r2SCAN+U predicts that BaDyFe$_{4}$O$_{7}$ (P1) has a vibrational free energy (50 K) of 53 meV/atom, a vibrational free energy (100 K) of 51 meV/atom, a vibrational free energy (200 K) of 37 meV/atom, a vibrational free energy (298 K) of 15 meV/atom, a vibrational free energy (600 K) of -90 meV/atom and a vibrational free energy (1000 K) of -287 meV/atom.
r²SCAN gives SrCuScSe$_{2}$S (Cmcm) a vibrational free energy (50 K) of 29 meV/atom, a vibrational free energy (100 K) of 25 meV/atom, a vibrational free energy (200 K) of 4 meV/atom, a vibrational free energy (298 K) of -27 meV/atom, a vibrational free energy (600 K) of -166 meV/atom and a vibrational free energy (1000 K) of -410 meV/atom.
r2SCAN+rVV10 gives Ba4Te3S (Pmmm) a vibrational free energy (50 K) of 15 meV/atom, a vibrational free energy (100 K) of 7 meV/atom, a vibrational free energy (200 K) of -25 meV/atom, a vibrational free energy (298 K) of -69 meV/atom, a vibrational free energy (600 K) of -249 meV/atom and a vibrational free energy (1000 K) of -548 meV/atom.
r²SCAN predicts that Li$_{2}$SeO$_{4}$·H$_{2}$O (P2$_{1}$) has a vibrational free energy (50 K) of 124 meV/atom, a vibrational free energy (100 K) of 123 meV/atom, a vibrational free energy (200 K) of 114 meV/atom, a vibrational free energy (298 K) of 100 meV/atom, a vibrational free energy (600 K) of 26 meV/atom and a vibrational free energy (1000 K) of -121 meV/atom.
r2SCAN+rVV10 predicts that C2H6KN4O4P (Fdd2) has a vibrational free energy (50 K) of 184 meV/atom, a vibrational free energy (100 K) of 183 meV/atom, a vibrational free energy (200 K) of 176 meV/atom, a vibrational free energy (298 K) of 165 meV/atom and a vibrational free energy (600 K) of 109 meV/atom.
r2SCAN+rVV10 predicts that LaGaTe$_{2}$ (P2$_{1}$/m) has a vibrational free energy (50 K) of 17 meV/atom, a vibrational free energy (100 K) of 10 meV/atom, a vibrational free energy (200 K) of -20 meV/atom, a vibrational free energy (298 K) of -62 meV/atom, a vibrational free energy (600 K) of -235 meV/atom and a vibrational free energy (1000 K) of -523 meV/atom.
r2SCAN+rVV10 predicts that C4H12N2NiO6S2 (P21/c) has a vibrational free energy (50 K) of 206 meV/atom, a vibrational free energy (100 K) of 205 meV/atom, a vibrational free energy (200 K) of 200 meV/atom, a vibrational free energy (298 K) of 191 meV/atom, a vibrational free energy (600 K) of 144 meV/atom and a vibrational free energy (1000 K) of 44 meV/atom.
r²SCAN gives stannite copper cadmium tin sulfide (I$\bar{4}$2m) a vibrational free energy (50 K) of 34 meV/atom, a vibrational free energy (100 K) of 29 meV/atom, a vibrational free energy (200 K) of 9 meV/atom, a vibrational free energy (298 K) of -21 meV/atom, a vibrational free energy (600 K) of -156 meV/atom and a vibrational free energy (1000 K) of -393 meV/atom.
r2SCAN+rVV10 predicts that ZnS$_{2}$O$_{6}$F$_{2}$ (P$\bar{3}$) has a vibrational free energy (50 K) of 92 meV/atom, a vibrational free energy (100 K) of 90 meV/atom, a vibrational free energy (200 K) of 79 meV/atom, a vibrational free energy (298 K) of 63 meV/atom, a vibrational free energy (600 K) of -20 meV/atom and a vibrational free energy (1000 K) of -180 meV/atom.
r2SCAN+rVV10 gives Ba$_{2}$CdS$_{3}$ (Pnma) a vibrational free energy (50 K) of 27 meV/atom, a vibrational free energy (100 K) of 22 meV/atom, a vibrational free energy (200 K) of -1 meV/atom, a vibrational free energy (298 K) of -35 meV/atom, a vibrational free energy (600 K) of -181 meV/atom and a vibrational free energy (1000 K) of -435 meV/atom.
r2SCAN+rVV10 gives ReO3Cl (P21/c) a vibrational free energy (50 K) of 66 meV/atom, a vibrational free energy (100 K) of 62 meV/atom, a vibrational free energy (200 K) of 44 meV/atom, a vibrational free energy (298 K) of 19 meV/atom, a vibrational free energy (600 K) of -94 meV/atom and a vibrational free energy (1000 K) of -298 meV/atom.
r²SCAN predicts that B$_{2}$AsP (P$\bar{4}$m2) has a vibrational free energy (50 K) of 92 meV/atom, a vibrational free energy (100 K) of 91 meV/atom, a vibrational free energy (200 K) of 87 meV/atom, a vibrational free energy (298 K) of 77 meV/atom, a vibrational free energy (600 K) of 15 meV/atom and a vibrational free energy (1000 K) of -118 meV/atom.
r2SCAN+rVV10 gives MnRuSe2 (P-4m2) a vibrational free energy (50 K) of 31 meV/atom, a vibrational free energy (100 K) of 27 meV/atom, a vibrational free energy (298 K) of -23 meV/atom, a vibrational free energy (600 K) of -159 meV/atom and a vibrational free energy (1000 K) of -398 meV/atom.
r2SCAN+U gives MnFeP4O12 (C2/c) a vibrational free energy (50 K) of 96 meV/atom, a vibrational free energy (100 K) of 94 meV/atom, a vibrational free energy (200 K) of 86 meV/atom, a vibrational free energy (298 K) of 72 meV/atom, a vibrational free energy (600 K) of -1 meV/atom and a vibrational free energy (1000 K) of -149 meV/atom.
r2SCAN+rVV10 gives MnPS$_{3}$ (manganese phosphorus trisulfide) (R$\bar{3}$) a vibrational free energy (50 K) of 48 meV/atom, a vibrational free energy (100 K) of 45 meV/atom, a vibrational free energy (200 K) of 31 meV/atom, a vibrational free energy (298 K) of 8 meV/atom, a vibrational free energy (600 K) of -102 meV/atom and a vibrational free energy (1000 K) of -305 meV/atom.
r2SCAN+rVV10 predicts that SrSeO$_{3}$ (strontium selenite) (P2$_{1}$/c) has a vibrational free energy (50 K) of 59 meV/atom, a vibrational free energy (100 K) of 56 meV/atom, a vibrational free energy (200 K) of 42 meV/atom, a vibrational free energy (298 K) of 20 meV/atom, a vibrational free energy (600 K) of -85 meV/atom and a vibrational free energy (1000 K) of -279 meV/atom.
r²SCAN gives hexagonal lithium cadmium borate a vibrational free energy (50 K) of 89 meV/atom, a vibrational free energy (100 K) of 87 meV/atom, a vibrational free energy (200 K) of 79 meV/atom, a vibrational free energy (298 K) of 64 meV/atom, a vibrational free energy (600 K) of -13 meV/atom and a vibrational free energy (1000 K) of -167 meV/atom.
r²SCAN predicts that S-MgCuAl$_{2}$ has a vibrational free energy (50 K) of 40 meV/atom, a vibrational free energy (100 K) of 38 meV/atom, a vibrational free energy (200 K) of 25 meV/atom, a vibrational free energy (298 K) of 1 meV/atom, a vibrational free energy (600 K) of -112 meV/atom and a vibrational free energy (1000 K) of -320 meV/atom.
r2SCAN+U predicts that MnGa$_{2}$MoO$_{6}$ (C2/c) has a vibrational free energy (50 K) of 68 meV/atom, a vibrational free energy (100 K) of 66 meV/atom, a vibrational free energy (200 K) of 58 meV/atom, a vibrational free energy (298 K) of 42 meV/atom, a vibrational free energy (600 K) of -42 meV/atom and a vibrational free energy (1000 K) of -208 meV/atom.
r²SCAN gives CsK(ClO$_{4}$)$_{2}$ (R$\bar{3}$m) a vibrational free energy (50 K) of 80 meV/atom, a vibrational free energy (100 K) of 75 meV/atom, a vibrational free energy (200 K) of 58 meV/atom, a vibrational free energy (298 K) of 33 meV/atom, a vibrational free energy (600 K) of -76 meV/atom and a vibrational free energy (1000 K) of -271 meV/atom.
r2SCAN+rVV10 predicts that Sr4SnTe5 (I4) has a vibrational free energy (50 K) of 16 meV/atom, a vibrational free energy (100 K) of 8 meV/atom, a vibrational free energy (200 K) of -23 meV/atom, a vibrational free energy (298 K) of -66 meV/atom, a vibrational free energy (600 K) of -243 meV/atom and a vibrational free energy (1000 K) of -537 meV/atom.
r2SCAN+U gives NiMn$_{2}$O$_{6}$ (P$\bar{3}$1m) a vibrational free energy (50 K) of 72 meV/atom, a vibrational free energy (100 K) of 71 meV/atom, a vibrational free energy (200 K) of 65 meV/atom, a vibrational free energy (298 K) of 52 meV/atom, a vibrational free energy (600 K) of -23 meV/atom and a vibrational free energy (1000 K) of -177 meV/atom.
r2SCAN+U predicts that Sr4CoNbO8 (Cmmm) has a vibrational free energy (50 K) of 59 meV/atom, a vibrational free energy (100 K) of 57 meV/atom, a vibrational free energy (200 K) of 47 meV/atom, a vibrational free energy (298 K) of 28 meV/atom, a vibrational free energy (600 K) of -66 meV/atom and a vibrational free energy (1000 K) of -248 meV/atom.
r²SCAN gives SrGeRuO5 (C2/c) a vibrational free energy (50 K) of 68 meV/atom, a vibrational free energy (100 K) of 67 meV/atom, a vibrational free energy (200 K) of 58 meV/atom, a vibrational free energy (298 K) of 41 meV/atom, a vibrational free energy (600 K) of -45 meV/atom and a vibrational free energy (1000 K) of -214 meV/atom.
r²SCAN gives Pd$_{7}$Se$_{2}$ (P2$_{1}$/c) a vibrational free energy (50 K) of 22 meV/atom, a vibrational free energy (100 K) of 16 meV/atom, a vibrational free energy (200 K) of -10 meV/atom, a vibrational free energy (298 K) of -47 meV/atom, a vibrational free energy (600 K) of -205 meV/atom and a vibrational free energy (1000 K) of -474 meV/atom.
r2SCAN+U gives YMnO3 (P63cm) a vibrational free energy (50 K) of 64 meV/atom, a vibrational free energy (100 K) of 63 meV/atom, a vibrational free energy (200 K) of 55 meV/atom, a vibrational free energy (298 K) of 40 meV/atom, a vibrational free energy (600 K) of -44 meV/atom and a vibrational free energy (1000 K) of -210 meV/atom.
r²SCAN predicts that GdPS (Pnma) has a vibrational free energy (50 K) of 39 meV/atom, a vibrational free energy (100 K) of 36 meV/atom, a vibrational free energy (200 K) of 20 meV/atom, a vibrational free energy (298 K) of -5 meV/atom, a vibrational free energy (600 K) of -125 meV/atom and a vibrational free energy (1000 K) of -342 meV/atom.
r²SCAN predicts that Ti$_{3}$C$_{2}$N (Immm) has a vibrational free energy (50 K) of 81 meV/atom, a vibrational free energy (100 K) of 80 meV/atom, a vibrational free energy (200 K) of 76 meV/atom, a vibrational free energy (298 K) of 66 meV/atom, a vibrational free energy (600 K) of 1 meV/atom and a vibrational free energy (1000 K) of -139 meV/atom.
r²SCAN gives Cu$_{3}$Cr$_{8}$SnS$_{16}$ (R3m) a vibrational free energy (50 K) of 45 meV/atom, a vibrational free energy (100 K) of 43 meV/atom, a vibrational free energy (200 K) of 30 meV/atom, a vibrational free energy (298 K) of 9 meV/atom, a vibrational free energy (600 K) of -98 meV/atom and a vibrational free energy (1000 K) of -298 meV/atom.
r²SCAN gives vanadium aluminum carbide MAX phase (P6$_{3}$/mmc) a vibrational free energy (50 K) of 70 meV/atom, a vibrational free energy (100 K) of 69 meV/atom, a vibrational free energy (200 K) of 63 meV/atom, a vibrational free energy (298 K) of 50 meV/atom, a vibrational free energy (600 K) of -27 meV/atom and a vibrational free energy (1000 K) of -184 meV/atom.
r2SCAN+U predicts that Sr2CoTaO6 (Fm-3m) has a vibrational free energy (50 K) of 64 meV/atom, a vibrational free energy (100 K) of 62 meV/atom, a vibrational free energy (200 K) of 52 meV/atom, a vibrational free energy (298 K) of 35 meV/atom, a vibrational free energy (600 K) of -56 meV/atom and a vibrational free energy (1000 K) of -232 meV/atom.
r²SCAN predicts that stannite-type copper cadmium tin selenide has a vibrational free energy (50 K) of 23 meV/atom, a vibrational free energy (100 K) of 17 meV/atom, a vibrational free energy (200 K) of -8 meV/atom, a vibrational free energy (298 K) of -44 meV/atom, a vibrational free energy (600 K) of -200 meV/atom and a vibrational free energy (1000 K) of -466 meV/atom.